Computed values

crystal	symmetry	functional	remark	result
CrTh4O8	P-4, No. 81	DFT-r2SCAN	-	net magnetic moment per f.u. 0.00 μB
K2CdGeS4	I-42m	r2SCAN+rVV10	-	total magnetic moment per formula unit 0.00 μB
perovskite SrBiO3	-	DFT-PBEsol	-	net moment per formula unit 0.00 μB
HfIrCoIn	Imm2, No. 44	DFT-r2SCAN	another spin order may be lower	total magnetic moment per formula unit 1.04 μB